| Compound | Symmetry | Theory | Second-order elastic constant C44 [GPa] | Second-order elastic constant C55 [GPa] | Second-order elastic constant C66 [GPa] |
|---|---|---|---|---|---|
| TmPdGa | Pnma | DFT-r2SCAN | 48.9 | 13.6 | 22.8 |